Computed values

| Crystal | Method | Remark | Result | experimental value |
|---|---|---|---|---|
| F-43m GaAs(100) with a Pm-3m CsBr(110) overlayer | r2SCAN+rVV10 with HSE06 band edges | - | valence-band edge of the film above that of the substrate -2.45 eV; conduction-band edge of the film above that of the substrate 1.81 eV | - |
| Fd-3m Si(110) on R-3m RbPrSe2(10-14) | r2SCAN+rVV10 with HSE06 band edges | 4f levels left out | valence-band edge of the film above that of the substrate 0.989 eV; conduction-band edge of the film above that of the substrate -0.410 eV | - |
| I4mm BaSrTi2O6(100) [perovskite (110)] with a F-43m ZnS(110) overlayer | r2SCAN+rVV10 with HSE06 band edges | - | valence-band edge of the film above that of the substrate 2.10 eV; conduction-band edge of the film above that of the substrate 2.20 eV | - |
| Ama2 Sr2GeSe4(100) with a F-43m GaP(110) overlayer | r2SCAN+rVV10 with HSE06 band edges | - | valence-band edge of the film above that of the substrate 1.06 eV; conduction-band edge of the film above that of the substrate 0.63 eV | - |
| Pm-3m K3OI(100) with a P4/nmm WO3(001) overlayer | r2SCAN+rVV10 with HSE06 band edges | - | valence-band edge of the film above that of the substrate -1.71 eV; conduction-band edge of the film above that of the substrate -2.40 eV | - |
| F-43m ZnSe(111)A with a P63/mmc MnTe(0001) overlayer | r2SCAN+rVV10 with HSE06 band edges | - | valence-band edge of the film above that of the substrate 1.72 eV; conduction-band edge of the film above that of the substrate 0.443 eV | - |
| P63/mmc MoSe2(0001) with a P-3m1 CaZn2P2(0001) overlayer | r2SCAN+rVV10 with HSE06 band edges | - | valence-band edge of the film above that of the substrate 0.686 eV; conduction-band edge of the film above that of the substrate 0.782 eV | - |
| F-43m ZnSe(110) with an Immm CsS(011) overlayer | r2SCAN+rVV10 with HSE06 band edges | - | valence-band edge of the film above that of the substrate 0.761 eV; conduction-band edge of the film above that of the substrate 1.12 eV | - |
| R-3 NiTiO3(0001) with a P4bm Ba2TiSi2O8(100) overlayer | r2SCAN+rVV10 with HSE06 band edges | - | valence-band edge of the film above that of the substrate -1.38 eV; conduction-band edge of the film above that of the substrate 0.317 eV | - |
| Cmcm BaCu4S3(011) with a Fd-3m Ge(110) overlayer | r2SCAN+rVV10 with HSE06 band edges | - | valence-band edge of the film above that of the substrate 0.95 eV; conduction-band edge of the film above that of the substrate 0.76 eV | - |
| Pnma CaSc2O4(001) with an I41/amd ScVO4(110) overlayer | r2SCAN+rVV10 with HSE06 band edges | - | valence-band edge of the film above that of the substrate -0.368 eV; conduction-band edge of the film above that of the substrate -1.42 eV | - |
| Fd-3m Si(110) with a F-43m GaAs(110) overlayer | r2SCAN+rVV10 | - | valence-band edge of the film above that of the substrate 0.08 eV | the interface of Si with GaAs: valence band offset = 0.05 eV (Si's edge is the higher, photoemission) |
| Pm-3m BaSnO3(100) with a P4/nmm BaZrN2(001) overlayer | r2SCAN+rVV10 with HSE06 band edges | - | valence-band edge of the film above that of the substrate 1.64 eV; conduction-band edge of the film above that of the substrate 1.04 eV | - |
| P63/mmc MoTe2(0001) on R-3m AgScO2(0001) | r2SCAN+rVV10 with HSE06 band edges | - | valence-band edge of the film above that of the substrate -0.237 eV; conduction-band edge of the film above that of the substrate -2.55 eV | - |
| P63mc CdSe(11-20) with a Fm-3m PbTe(100) overlayer | r2SCAN+rVV10 with HSE06 band edges | - | valence-band edge of the film above that of the substrate 0.989 eV | - |
| R-3m SnSb2Te4(0001) on Pbam Bi2Al4O9(010) | r2SCAN+rVV10 with HSE06 band edges | - | valence-band edge of the film above that of the substrate 1.76 eV; conduction-band edge of the film above that of the substrate -1.88 eV | - |
| F-43m CdS(110) with a P63/mmc YCuO2(11-22) overlayer, coincidence cell 2 | r2SCAN+rVV10 with HSE06 band edges | - | valence-band edge of the film above that of the substrate 0.425 eV; conduction-band edge of the film above that of the substrate 2.24 eV | - |
| Fm-3m Ar(100) on P4/mbm KAlF4(001) | r2SCAN+rVV10 with HSE06 band edges | - | valence-band edge of the film above that of the substrate -2.97 eV; conduction-band edge of the film above that of the substrate -2.26 eV | - |
| P4/nmm LaOBr(001) on P-43n Ag3PO4(100) | r2SCAN+rVV10 with HSE06 band edges | - | valence-band edge of the film above that of the substrate -1.05 eV; conduction-band edge of the film above that of the substrate 2.20 eV | - |
| R-3m Sb2Te3(0001) with a P63/mmc MoTe2(0001) overlayer | r2SCAN+rVV10 with HSE06 band edges | - | valence-band edge of the film above that of the substrate -0.527 eV; conduction-band edge of the film above that of the substrate 0.470 eV | - |
| Pbcn MgNb2O6(010) with a P2/c MgWO4(010) overlayer | r2SCAN+rVV10 with HSE06 band edges | - | valence-band edge of the film above that of the substrate -0.406 eV; conduction-band edge of the film above that of the substrate -0.775 eV | - |
| P-3m1 AgScSe2(0001) with a Fm-3m LiF(100) overlayer | r2SCAN+rVV10 with HSE06 band edges | - | valence-band edge of the film above that of the substrate -5.78 eV; conduction-band edge of the film above that of the substrate 4.71 eV | - |
| C2/m As2Te3(201) on P-4m2 InGaSb2(001) [zincblende (100)] | r2SCAN+rVV10 with HSE06 band edges | - | valence-band edge of the film above that of the substrate -0.75 eV; conduction-band edge of the film above that of the substrate -0.20 eV | - |
| R-3m B6O(0001) on P42/mnm TiO2(101) | r2SCAN+rVV10 with HSE06 band edges | - | valence-band edge of the film above that of the substrate 0.448 eV; conduction-band edge of the film above that of the substrate -0.123 eV | - |
| R-3m RbSmO2(10-14) on P-4m2 InGaSb2(100) [zincblende (110)] | r2SCAN+rVV10 with HSE06 band edges | 4f levels left out | valence-band edge of the film above that of the substrate -2.38 eV; conduction-band edge of the film above that of the substrate 2.40 eV | - |
| I-4 InPS4(100) with a F-43m AlSb(100) overlayer | r2SCAN+rVV10 with HSE06 band edges | - | valence-band edge of the film above that of the substrate 1.55 eV; conduction-band edge of the film above that of the substrate -0.361 eV | - |
| P2/c GdTaO4(001) with a P21/c Sr2B2O5(001) overlayer | r2SCAN+rVV10 with HSE06 band edges | 4f levels left out | valence-band edge of the film above that of the substrate -0.0419 eV; conduction-band edge of the film above that of the substrate 0.523 eV | - |
| I41/amd BaCu2O2(100) on Cmc21 Si2N2O(100) | r2SCAN+rVV10 with HSE06 band edges | - | valence-band edge of the film above that of the substrate 2.80 eV; conduction-band edge of the film above that of the substrate -1.27 eV | - |
| Fm-3m MgSe(100) with a F-43m YNiBi(110) overlayer | r2SCAN+rVV10 with HSE06 band edges | - | valence-band edge of the film above that of the substrate 2.12 eV; conduction-band edge of the film above that of the substrate -0.196 eV | - |
| Fd-3m Ge(110) with an I4/mmm Nd2O2Te(103) overlayer, coincidence cell 2 | r2SCAN+rVV10 with HSE06 band edges | 4f levels left out | valence-band edge of the film above that of the substrate -0.817 eV; conduction-band edge of the film above that of the substrate 0.685 eV | - |
| Pmc21 ScAlN2(010) [wurtzite (10-10)] with a Fm-3m YN(100) overlayer | r2SCAN+rVV10 with HSE06 band edges | - | valence-band edge of the film above that of the substrate 0.530 eV; conduction-band edge of the film above that of the substrate -2.62 eV | - |
| I4/mmm K2HgO2(001) on F-43m TiNiSn(100) | r2SCAN+rVV10 with HSE06 band edges | - | valence-band edge of the film above that of the substrate -2.05 eV; conduction-band edge of the film above that of the substrate 0.64 eV | - |